formula & symmetry & functional & result \\
\hline
Au2CmBr5 & P-1 & r²SCAN+rVV10 & cell volume V (16 atoms) 492.5 Å³ \\
monoclinic SrCaMg4Sb4 & C2/m & revTPSS & cell volume 587.9 Å³; number of formula units Z 2 \\
PbHg4Se5 & Imm2 & LDA & unit cell volume (Z = 2) 596.8 Å³ \\
tetragonal PbGe3 & P-4m2 & LDA & unit cell volume 104.6 Å³; number of atoms in the cell 4 \\
rhombohedral ZnTi2N3 & R3m & r²SCAN & unit cell volume (hexagonal axes, 18 atoms) 183.6 Å³ \\
orthorhombic Zr3P2O3 & Cmcm & r²SCAN+D3(BJ)-ATM & unit cell volume (32 atoms) 561.9 Å³ \\
tetragonal MnFePt2 & I-4m2 & MACE-MPA-0 (machine-learned potential) & unit cell volume (Z = 2) 115.2 Å³; volume per atom 14.40 Å³ \\
monoclinic Nb2MoS5Se & Cm & SCAN+rVV10 & volume of the unit cell 349.3 Å³; number of formula units Z 2; volume per atom 19.41 Å³ \\
Ni2MnGa & Fm-3m & PBEsol & unit cell volume 187.8 Å³; number of atoms in the cell 16 \\
InP (indium monophosphide) & - & AM05 & unit-cell volume (Z = 4) 206.9 Å³ \\
fluorite-type iridium(IV) oxide & - & r²SCAN & cell volume V 119.6 Å³; number of atoms in the cell 12; volume per atom 9.969 Å³ \\
Na3GaS3 & P21/c & r²SCAN & conventional cell volume 1245 Å³; number of formula units Z 8 \\
Mg3ZnCd2S3Se3 & Cm & PBEsol & cell volume V 584.9 Å³; number of formula units Z 2 \\
orthorhombic MgZnSiO4 & I212121 & PBEsol & unit cell volume 317.4 Å³; number of atoms in the cell 28 \\
hexagonal RuBe2 & P-62m & r²SCAN & unit cell volume 94.68 Å³; number of atoms in the cell 9 \\
monoclinic In3GaAl2Sb6 & Cm & SevenNet-l3i5+D3(BJ) (machine-learned potential) & conventional cell volume 762.6 Å³; number of atoms in the cell 24 \\
cubic Cs2NaWBr6 & Fm-3m & r²SCAN+rVV10 & volume of the conventional unit cell (40 atoms) 1292 Å³ \\
orthorhombic Li2AuCl3 & C222 & HSE06 & conventional cell volume (Z = 4) 567.1 Å³; volume per atom 23.63 Å³ \\
rhombohedral ordered In0.5Ga0.5As0.5Sb0.5 & R3m & PBE & unit cell volume (hexagonal axes) 356.3 Å³; number of atoms in the cell 12 \\
orthorhombic YSc3GaN5 & Imm2 & HSE06 & unit-cell volume (Z = 2) 233.7 Å³; volume per atom 11.69 Å³ \\
cobalt triantimonide skutterudite & - & r²SCAN & volume of the unit cell (32 atoms) 742.7 Å³; volume per atom 23.21 Å³ \\
orthorhombic AlCu & Pmmn & PBE+D3(BJ) & volume of the unit cell 52.33 Å³; number of formula units Z 2 \\
KZrTe2 & R3m & TM & cell volume (hexagonal axes) 365.1 Å³; number of atoms in the cell 12 \\
orthorhombic Sn3SiGe & Imma & GFN1-xTB (tight binding) & unit cell volume 577.8 Å³; number of formula units Z 4; volume per atom 28.89 Å³ \\
orthorhombic Mg7Ga5Sn & Imm2 & r²SCAN & unit-cell volume 534.0 Å³; number of atoms in the cell 26 \\
rocksalt zirconium(IV) carbide & - & vdW-DF3-opt2 & cell volume V 103.2 Å³; number of atoms in the cell 8 \\
tetragonal YZr2N3 & I4/mmm & HSE06 & cell volume 151.5 Å³; number of formula units Z 2; volume per atom 12.63 Å³ \\
hexagonal NiMo & P-6m2 & SevenNet-0 (machine-learned potential) & unit cell volume (Z = 1) 26.78 Å³; volume per atom 13.39 Å³ \\
hexagonal ScPtAl & P-62m & r²SCAN & cell volume V (9 atoms) 157.9 Å³ \\
ilmenite CdSnO3 & R-3 & r²SCAN & volume of the conventional unit cell (hexagonal axes, 30 atoms) 393.3 Å³ \\
orthorhombic Mo3NbN4 & Cmmm & PET-OMAD-S (machine-learned potential) & cell volume 160.3 Å³; number of formula units Z 2 \\
tetragonal Mg4Ta2Pd3Pt3 & P4/mmm & r²SCAN & cell volume V 188.9 Å³; number of formula units Z 1 \\